formula & symmetry & system & functional & remark & result \\
\hline
AlFe8Ta2Ti & P3m1, #156 & - & r²SCAN & - & ΔE_f -0.14 eV/atom \\
VSe2 (vanadium diselenide) & Fmm2, #42 & - & r²SCAN+rVV10 shifted to the HSE06 gap & - & computed energy difference ΔE (absorption onset minus band gap) 0.20 eV; photon energy at which the direct absorption coefficient reaches 10 μm⁻¹ 1.45 eV; α_dir(589 nm) 35 per μm; ideal PCE at 0.5 μm absorber thickness (direct transitions only) 19.9 % \\
Ir3PtSi4Y2 & P-4m2, #115 & - & r²SCAN & - & 450 nm reflectance 39 %; 550 nm reflectance 50 %; 633 nm reflectance 56 %; 650 nm reflectance 56 % \\
RhW31 & Fm-3m, #225 & - & r²SCAN & - & incompressibility 319 GPa \\
AgCuF6Sc & C2/c, #15 & - & r²SCAN+U & - & per-atom electron population of the occupied F(2p) states 5.6; normalized first moment of the occupied F 2p projected density of states about the VBM -4.36 eV \\
Ba2CaMg9 & R-3m, #166 & - & r²SCAN & - & Ca NQCC (absolute value) 0.691 MHz; highest-frequency Ca NQR line 0.148 MHz \\
Bi4HfTi4 & I4/m, #87 & - & r²SCAN & - & elastic tensor component C16 2.3 GPa \\
AlTaW2 & P42/mmc, #131 & - & EAM (force field) & - & elastic stiffness coefficient c44 77.30 GPa; isotropic Poisson ratio (VRH) 0.321; v_L (polycrystal) 5.139 km s⁻¹; v_t (polycrystal) 2.638 km s⁻¹; elastic Debye temperature θ_D 340.2 K \\
MoNiO3 & R-3, #148 & - & GGA-PBEsol & - & volume per atom 9.9 Å3/atom \\
Hf6PtSe2(10-10) surface & P-62m, #189 & t_film = 12.8 Å & GGA-PBEsol & - & surface energy γ 1.36 J m⁻² \\
Ag3Mg4 & R-3, #148 & neutral silver monovacancy, calculated in a cell of 28 atoms & LDA & doubtful & DOS within ~0.4 eV of E_F 0.336 states/eV per atom \\
MnUO4 (manganese uranate) & Imma, #74 & - & r²SCAN+U & - & incompressibility 93 GPa \\
KAg2 & Imma & on the lattice of KIn2 & HSE06 & - & computed electronic band gap 0.00 eV \\
CdMg2S2Se & Cmc21, #36 & magnesium-site nickel, optimal growth conditions for forming the defect & r²SCAN+rVV10 with HSE06 band edges & - & energy of defect formation with the Fermi level at the gap centre 0.61 eV \\
GeY7 & C2/m, #12 & - & r²SCAN & - & mass per unit volume 4.63 g cm⁻³; energy above the lowest-energy combination of other phases 47 meV atom⁻¹; cohesive energy of the solid 4.35 eV/atom; N(E_F) 0.68 per eV per atom \\
GeInPt & P4/nmm, #129 & - & r²SCAN & - & modulus of rigidity (G) 29.0 GPa; E 80.2 GPa; ν 0.38; mass per unit volume 10.6 g cm⁻³; hydrostatic bulk modulus 116 GPa; elastic anisotropy (universal index) 0.06 \\
Co4PdZn5 & P21, #4 & - & GGA-PBEsol & - & total magnetic moment per atom 0.47 μ_B/atom \\
Cu3(PO4)2 & P-3m1 & - & r²SCAN shifted to the HSE06 gap & - & zero-frequency electronic refractive index 1.73; optical permittivity ε_opt 2.99; index of refraction at 589 nm 1.78; Δn (long-wavelength limit) 0.078; birefringence (λ = 589 nm) 0.094; V_d 19 \\
Rb3K2AgF6 & C2/m & - & r²SCAN & - & ΔE_f -2.58 eV/atom \\
La2O2Se (lanthanum oxyselenide) & P-3m1, #164 & hydrogen interstitial & r²SCAN with HSE06 band edges & - & ε(1+/1-) − E_v 1.63 eV; E_c − ε(1+/1-) 1.75 eV \\
GeMg5Rh6 & Immm, #71 & - & r²SCAN & - & computed electronic band gap 0.00 eV \\
Ti2MoRuN4 & P-6m2 & - & LAK & - & computed electronic band gap 0.00 eV \\
Ba2IrN & P4/mmm & - & r²SCAN+rVV10 & - & ΔE_f -0.61 eV/atom \\
H2LiO4V(111) surface & P1, #1 & - & r²SCAN+rVV10 & - & surface energy γ 0.45 J m⁻² \\
C10H13N3O3 & P21, #4 & - & HSE06 & - & computed electronic band gap 2.51 eV \\
NTi3Zn & Pm-3m, #221 & - & revTPSS & - & DOS within ~0.2 eV of E_F 0.662 states/eV per atom \\
CeHg2I8 & C2/m & - & r²SCAN+rVV10 & - & energy above the convex hull 78 meV atom⁻¹; cohesive energy of the solid 2.29 eV/atom; mass per unit volume 5.64 g cm⁻³; SOC-corrected formation energy -0.710 eV/atom \\
SiTi8 & I4/mmm, #139 & - & r²SCAN, from the optical spectrum & - & Drude plasma frequency 2.89 eV \\
TaNi3 (001) (Pmmn)/MoSe2 (0001) (P63/mmc) stack & - & - & r²SCAN+rVV10 & - & minimum atom–atom distance between film and substrate 2.27 Å; interface dipole potential step ΔV 0.38 eV \\
RuAl (110)–1L BiOBr interface & - & - & r²SCAN+rVV10 with HSE06 band edges & this method failed a lab check: a barrier's change between two contacts, against spectra & p-SBH 3.523 eV \\
GaNbO4 (gallium niobate) & I-4m2, #119 & - & AM05 & - & ΔE_f -2.35 eV/atom \\
La4PSe2Sn & P2/m, #10 & - & r²SCAN+rVV10 & - & minimum La–P interatomic distance 3.04 Å; minimum La–Se interatomic distance 3.08 Å; minimum La–Sn interatomic distance 3.12 Å \\